First-principles data

amorphous Al3O3N, interstitial O, mean over sites / r²SCAN (remark: the same calculation in HSE06 failed its lab check in oxides; a learned potential made the glass) / (+/0) level relative to the valence band maximum: 0.85 eV / (0/-) level relative to the valence band maximum: 1.39 eV / (-/2-) level relative to the valence band maximum: 1.31 eV / (+/-) level relative to the valence band maximum: 1.12 eV / (0/2-) level relative to the valence band maximum: 1.35 eV / (+/2-) level relative to the valence band maximum: 1.18 eV
Ag7AuCd2Sb (Cm), on the lattice of Ag7AuGa2Sb / rMS-RPBEl / calculated electronic band gap: 0.00 eV
Ta2MoRe (Fm-3m) / r²SCAN / G-modulus: 124 GPa / Young's modulus E: 323 GPa
F-43m ZnSe(110) covered by Fm-3m NbN(100) / r²SCAN+rVV10 (remark: this method failed a lab check: work of separation) / work of separation: 0.819 J m-2
La2AlGaO6 (R-3) / vdW-DF3-opt2 / average electron effective mass: 1.62 m_0
Sc6InS3 (P21/m) / r²SCAN (remark: the magnetic order is undecided) / maximum local magnetic moment: 0.21 μB / magnetization: 0.00 T / Fermi-level spin polarization magnitude: 0.00 % / min(E_non-FM) − E_FM: -2 meV per magnetic atom
CsPa2O6 (Fd-3m) / HSE / largest magnitude of the magnetisation integrated over one O-centred atomic sphere: 0.16 μB
Zr2Ta5 (I4/mmm) / MACE-MPA-0 (machine-learned potential) / formation energy: 0.04 eV per atom
TiSn3S6Se2 (C2), +1.6% biaxial strain in the (100) plane / rev-vdW-DF2 / calculated electronic band gap: 0.20 eV
Ni2Sc2O7 (Fd-3m) / r²SCAN+U / √⟨u²⟩ per Cartesian component for Ni at 298 K: 0.046 Å / √⟨u²⟩ per Cartesian component for Sc at 298 K: 0.073 Å / √⟨u²⟩ per Cartesian component for O at 298 K: 0.064 Å
Ta3VCr2Co2 (I4mm) / PET-OMat-S (machine-learned potential) / cell volume per atom: 14.0 Å3/atom
Rb2Li2TiSe4 (P42/mcm) / r²SCAN+rVV10 shifted to the HSE06 gap / long-wavelength index of refraction: 2.12 / optical permittivity ε_opt: 4.49 / real refractive index (589 nm): 2.25 / long-wavelength birefringence: 0.005 / optical birefringence at 589 nm: 0.009 / threshold energy for direct absorption of 1 per micrometer: 3.16 eV
R-3m Sb2Te3(0001) on I-42m Zr3GeO8(001) / r²SCAN+rVV10 / work of separation: 0.340 J m-2 / minimum interfacial distance: 3.25 Å / interfacial dipole shift: -0.191 eV
spinel CdAl2O4 (Fd-3m), at 4 GPa / r²SCAN / cell volume per atom: 10.3 Å3/atom
MnFe2PdCo2 (P4mm) / r²SCAN-L (remark: doubtful: it includes the strain energy of another functional's geometry) / formation energy: -0.11 eV per atom
K2TlIn3Br6 (C2) / r²SCAN / volumetric mass density: 4.192 g/cc / mean distance to the closest neighbouring atom: 3.296 Å / cell parameter a: 8.107 Å / b-axis lattice constant: 14.14 Å / c-axis length: 8.107 Å / cell angle beta (conventional cell): 109.4 °
Mn (Cmcm) / r²SCAN / relative change in magnetic moment per unit volumetric strain, (dM/M)/(dV/V): 0.61 / inverse volume compressibility: 71.8 GPa; vs observed: Mn (I-43m): bulk modulus 124 GPa (compressibility)
FeCoPt2Ni2 (P-6m2), 1 + 1 superlattice / GGA-PBEsol / formation energy: -0.06 eV per atom
V2CrMn3 (P4/mmm) / r²SCAN+SOC / magnetization due to electron spin: 0.15 T
Ni5SiS2 (I4/mmm) / r²SCAN+rVV10 / real part ε_1 of the complex permittivity for 633 nm light: -2.0 / imaginary part of the dielectric constant at a wavelength of 633 nm: 25
Pm-3n V3Sn(100)/Pnma Sb2S3(100) contact / r²SCAN+rVV10 with HSE06 band edges (remark: this method failed a lab check: a barrier's change between two metals on one substrate) / electron Schottky barrier: 0.71 eV / hole Schottky barrier: 1.08 eV
AuOF (R-3) / r²SCAN / in-plane (ab) hole effective mass: 7.9 m_0 / m*_h,∥c: 7.2 m_0
Ta3Co4Rh (Cmmm) / SevenNet-0 (machine-learned potential) / elastic Debye temperature θ_D: 211.3 K
Au3Bi (Pmmn) / r²SCAN / main component V_zz of the EFG tensor at Bi: 24.9 ×10²¹ V/m² / Bi-site field-gradient asymmetry parameter: 0.42 / Bi NQCC (absolute value): 254 MHz / highest zero-field quadrupole resonance frequency of the Bi nuclei: 41.8 MHz